Computed values

We ran r2SCAN+U on tetragonal Na2LiCoF6 (I4/m) and found that its density of states effective mass for electrons is 8.0 m_0, its effective density of states at the conduction band edge at 300 K is 5.7e+20 cm^-3, its E_CB2 − E_CB1 is 0.11 eV, its effective hole mass is 6.3 m_0, its density-of-states mass md* for holes is 13 m_0 and its effective density of states in the valence band at 300 K is 1.1e+21 cm^-3. We ran r²SCAN on hexagonal Sc2B2O (P63/mmc) and found that its G is 165 GPa and its Young's modulus E is 384 GPa.